| Compound | Symmetry | Method | Result |
|---|---|---|---|
| Ti2Ga | P63/mmc | r²SCAN | unit cell volume 197.2 Å³; number of formula units Z 4 |
| L10 Ni2FeGa | - | r²SCAN | unit cell volume 93.28 Å³; number of formula units Z 2; volume per atom 11.66 Å³ |